Computed values

Calculations on Ga2Ni5Ge (space group I4/mmm, tetragonal) with DFT (r2SCAN) yield a volume-normalised absorption cross-section of a small spherical particle in water over 400–700 nm of 22 μm²/μm³ and a volume-normalised absorption cross-section of a small spherical particle in water over 700–1350 nm of 3.9 μm²/μm³.
With DFT (r2SCAN), we obtain for Sr2Ir3AgSb4 (space group P-4m2) a volume-normalised absorption cross-section of a small spherical particle in water over 400–700 nm of 27 μm²/μm³ and a volume-normalised absorption cross-section of a small spherical particle in water over 700–1350 nm of 7.7 μm²/μm³.
With DFT (r2SCAN), we obtain for Cr2ScB6 (space group P6/mmm, hexagonal) a volume-normalised absorption cross-section of a small spherical particle in water over 400–700 nm of 15 μm²/μm³ and a volume-normalised absorption cross-section of a small spherical particle in water over 700–1350 nm of 4.7 μm²/μm³.
Calculations on HfZrFeCu (space group F-43m) with DFT (r2SCAN) yield a volume-normalised absorption cross-section of a small spherical particle in water over 400–700 nm of 16 μm²/μm³ and a volume-normalised absorption cross-section of a small spherical particle in water over 700–1350 nm of 6.3 μm²/μm³.
With DFT (r2SCAN), we obtain for In2VTi3 (space group P-3m1, trigonal) a volume-normalised absorption cross-section of a small spherical particle in water over 400–700 nm of 13 μm²/μm³ and a volume-normalised absorption cross-section of a small spherical particle in water over 700–1350 nm of 4.4 μm²/μm³.
Calculations on Ga2AuNi2 (space group P4/mbm, tetragonal) with DFT (r2SCAN) yield a volume-normalised absorption cross-section of a small spherical particle in water over 400–700 nm of 15 μm²/μm³ and a volume-normalised absorption cross-section of a small spherical particle in water over 700–1350 nm of 6.5 μm²/μm³.
Calculations on Al5Mo (space group P321, trigonal) with DFT (r2SCAN) yield a volume-normalised absorption cross-section of a small spherical particle in water over 400–700 nm of 7.6 μm²/μm³ and a volume-normalised absorption cross-section of a small spherical particle in water over 700–1350 nm of 2.7 μm²/μm³.
With DFT (r2SCAN), we obtain for In3Zr (space group Pm-3m, cubic) a volume-normalised absorption cross-section of a small spherical particle in water over 400–700 nm of 15 μm²/μm³ and a volume-normalised absorption cross-section of a small spherical particle in water over 700–1350 nm of 5.6 μm²/μm³.
With DFT (r2SCAN), we obtain for V5B2As (space group I4/mcm, tetragonal) a volume-normalised absorption cross-section of a small spherical particle in water over 400–700 nm of 13 μm²/μm³ and a volume-normalised absorption cross-section of a small spherical particle in water over 700–1350 nm of 4.5 μm²/μm³.
With DFT (r2SCAN), we obtain for In2Pd2La (space group P21/m, monoclinic) a volume-normalised absorption cross-section of a small spherical particle in water over 400–700 nm of 26 μm²/μm³ and a volume-normalised absorption cross-section of a small spherical particle in water over 700–1350 nm of 5.5 μm²/μm³.
With DFT (r2SCAN), we obtain for Nb5N6 (space group P63/mcm, hexagonal) a volume-normalised absorption cross-section of a small spherical particle in water over 400–700 nm of 15 μm²/μm³ and a volume-normalised absorption cross-section of a small spherical particle in water over 700–1350 nm of 4.1 μm²/μm³.
With DFT (r2SCAN), we obtain for Fe3Ge (space group Pm-3n, cubic) a volume-normalised absorption cross-section of a small spherical particle in water over 400–700 nm of 14 μm²/μm³ and a volume-normalised absorption cross-section of a small spherical particle in water over 700–1350 nm of 4.4 μm²/μm³.
With DFT (r2SCAN), we obtain for Al5Ag3 (space group Cm, monoclinic) a volume-normalised absorption cross-section of a small spherical particle in water over 400–700 nm of 6.7 μm²/μm³ and a volume-normalised absorption cross-section of a small spherical particle in water over 700–1350 nm of 1.8 μm²/μm³.
Calculations on YPd2Ga2 (space group I4/mmm) with DFT (r2SCAN) yield a volume-normalised absorption cross-section of a small spherical particle in water over 400–700 nm of 32 μm²/μm³ and a volume-normalised absorption cross-section of a small spherical particle in water over 700–1350 nm of 4.0 μm²/μm³.
With DFT (r2SCAN), we obtain for MnCu2TlS4 (space group I-42m, tetragonal) a volume-normalised absorption cross-section of a small spherical particle in water over 400–700 nm of 13 μm²/μm³ and a volume-normalised absorption cross-section of a small spherical particle in water over 700–1350 nm of 11 μm²/μm³.
Calculations on BaFeAsO (space group P4/nmm) with DFT (r2SCAN) yield a volume-normalised absorption cross-section of a small spherical particle in water over 400–700 nm of 14 μm²/μm³ and a volume-normalised absorption cross-section of a small spherical particle in water over 700–1350 nm of 8.3 μm²/μm³.
Calculations on Ga3InAg3 (space group P63/mmc, hexagonal) with DFT (r2SCAN) yield a volume-normalised absorption cross-section of a small spherical particle in water over 400–700 nm of 8.6 μm²/μm³ and a volume-normalised absorption cross-section of a small spherical particle in water over 700–1350 nm of 1.6 μm²/μm³.
Calculations on TaTiP2 (space group P-3m1, trigonal) with DFT (r2SCAN) yield a volume-normalised absorption cross-section of a small spherical particle in water over 400–700 nm of 14 μm²/μm³ and a volume-normalised absorption cross-section of a small spherical particle in water over 700–1350 nm of 5.5 μm²/μm³.
With DFT (r2SCAN), we obtain for Ta2V3Rh (space group P63/mmc) a volume-normalised absorption cross-section of a small spherical particle in water over 400–700 nm of 11 μm²/μm³ and a volume-normalised absorption cross-section of a small spherical particle in water over 700–1350 nm of 3.6 μm²/μm³.
Calculations on InTaRh2 (space group I4/mmm, tetragonal) with DFT (r2SCAN) yield a volume-normalised absorption cross-section of a small spherical particle in water over 400–700 nm of 8.7 μm²/μm³ and a volume-normalised absorption cross-section of a small spherical particle in water over 700–1350 nm of 4.2 μm²/μm³.
Calculations on Al3InSr2 (space group Cm, monoclinic) with DFT (r2SCAN) yield a volume-normalised absorption cross-section of a small spherical particle in water over 400–700 nm of 11 μm²/μm³ and a volume-normalised absorption cross-section of a small spherical particle in water over 700–1350 nm of 3.7 μm²/μm³.
Calculations on AlMnCo2 (space group P4/mmm, tetragonal) with DFT (r2SCAN) yield a volume-normalised absorption cross-section of a small spherical particle in water over 400–700 nm of 9.5 μm²/μm³ and a volume-normalised absorption cross-section of a small spherical particle in water over 700–1350 nm of 7.0 μm²/μm³.
Calculations on GaCu3Se4 (space group I-42m, tetragonal) with DFT (r2SCAN) yield a volume-normalised absorption cross-section of a small spherical particle in water over 400–700 nm of 8.4 μm²/μm³ and a volume-normalised absorption cross-section of a small spherical particle in water over 700–1350 nm of 34 μm²/μm³.
With DFT (r2SCAN), we obtain for Ir3Zr2Ca (space group P4/mmm, tetragonal) a volume-normalised absorption cross-section of a small spherical particle in water over 400–700 nm of 17 μm²/μm³ and a volume-normalised absorption cross-section of a small spherical particle in water over 700–1350 nm of 5.6 μm²/μm³.